First-principles data

Task: estimate the r2SCAN+rVV10 with HSE06 band edges result for a hexagonal Ta<sub>2</sub>GaC(0001)/tetragonal Ba<sub>2</sub>OTe(001) stack (remark: this method failed a lab check: a barrier's change between two metals on one substrate).
Answer: electron Schottky barrier -0.0995 eV and hole Schottky barrier 2.52 eV

Q: What does r2SCAN+rVV10 with HSE06 band edges give for monolayer MoSe2 on Pd(111) (remark: this method failed a lab check: a barrier's change between two contacts, against spectra)?
A: The electron Schottky barrier is 1.03 eV and the hole Schottky barrier is 0.775 eV.

Task: estimate the r2SCAN+rVV10 with HSE06 band edges result for Pm-3m SrHg(100) on Pbcn CaB2O4(101) (remark: this method failed a lab check: a barrier's change between two metals on one substrate).
Answer: electron Schottky barrier 1.20 eV and hole Schottky barrier 6.02 eV

Task: estimate the r2SCAN+rVV10 with HSE06 band edges result for a tetragonal NbAs(101)/SiC(110) [F-43m] stack (remark: this method failed a lab check: a barrier's change between two metals on one substrate).
Answer: electron Schottky barrier 0.53 eV and hole Schottky barrier 1.69 eV

Task: estimate the r2SCAN+rVV10 with HSE06 band edges result for a cubic NdB<sub>6</sub>(111)/orthorhombic CsCuO(110) stack (remark: this method failed a lab check: a barrier's change between two metals on one substrate; 4f levels left out).
Answer: electron Schottky barrier 1.52 eV and hole Schottky barrier 0.67 eV

Q: What does r2SCAN+rVV10 with HSE06 band edges give for a hexagonal Hf(10-11)/cubic MgO(100) stack (remark: this method failed a lab check: a barrier's change between two metals on one substrate)?
A: The electron Schottky barrier is 2.13 eV and the hole Schottky barrier is 4.56 eV.

Q: What does r2SCAN+rVV10 with HSE06 band edges give for a tetragonal Nb<sub>5</sub>Te<sub>4</sub>(110)/tetragonal BaTiO<sub>3</sub>(210) stack (remark: this method failed a lab check: a barrier's change between two metals on one substrate)?
A: The electron Schottky barrier is 0.105 eV and the hole Schottky barrier is 3.18 eV.

Q: What does r2SCAN with HSE06 band edges give for the EuSi<sub>2</sub>/Cd<sub>2</sub>SeTe(001) contact (remark: this method failed a lab check: a barrier's change between two contacts on one III–V crystal; this method failed a lab check: a barrier's change between two nitrides or other such compounds on Si or Ge)?
A: The electron Schottky barrier is -0.49 eV and the hole Schottky barrier is 1.59 eV.

Q: What does r2SCAN+rVV10 with HSE06 band edges give for ML TiS<sub>3</sub> on an IrO<sub>2</sub>(110) electrode (remark: the sheet didn't stay whole; this method failed a lab check: a barrier's change between two contacts, against spectra)?
A: The electron Schottky barrier is 0.132 eV and the hole Schottky barrier is 0.983 eV.

Q: What does r2SCAN+rVV10 with HSE06 band edges give for a cubic YRh<sub>2</sub>(110)/orthorhombic Sr<sub>3</sub>SiO(100) stack (remark: this method failed a lab check: a barrier's change between two metals on one substrate)?
A: The electron Schottky barrier is 0.64 eV and the hole Schottky barrier is 0.04 eV.

Q: What does r²SCAN give for H interstitial at the Al(001)/Ge(001) interface (1.55×10¹⁴ per cm²) (remark: an idealized interface; this method failed its lab check)?
A: The Φ<sub>Bn</sub> is 0.14 eV and the barrier height for hole injection from the contact is 0.21 eV.

Q: What does r²SCAN give for Nb_Ni substitutional defect at the interface between NiSi(010) and Si(001) (1.69×10¹⁴ per cm²) (remark: a lone dopant may differ; an idealized interface; this method failed its lab check)?
A: The Φ<sub>Bn</sub> is 0.53 eV and the barrier height for hole injection from the contact is 0.25 eV.

Q: What does r2SCAN+rVV10 with HSE06 band edges give for a cubic LaPb<sub>3</sub>(100)/tetragonal BaWO<sub>4</sub>(001) stack (remark: this method failed a lab check: a barrier's change between two metals on one substrate)?
A: The electron Schottky barrier is 0.72 eV and the hole Schottky barrier is 5.49 eV.

Task: estimate the r2SCAN+rVV10 with HSE06 band edges result for a Cu(111)/YTaO<sub>4</sub>(010) stack.
Answer: electron Schottky barrier 1.20 eV

Q: What does r2SCAN with HSE06 band edges give for the In/3C-SiC(100) contact (remark: this method failed its lab check)?
A: The electron Schottky barrier is 0.43 eV and the hole Schottky barrier is 1.79 eV.
Measurements on In on SiC (6H) find a Schottky barrier for electrons of 0.84 eV (300 K, n-type, I-V).

Task: estimate the r2SCAN with HSE06 band edges result for the Gd<sub>3</sub>Si<sub>5</sub>/GaSb(100) contact (remark: this method failed a lab check: a barrier's change between two contacts on one III–V crystal; this method failed a lab check: a barrier's change between two nitrides or other such compounds on Si or Ge; 4f levels left out).
Answer: electron Schottky barrier 0.253 eV and hole Schottky barrier 0.284 eV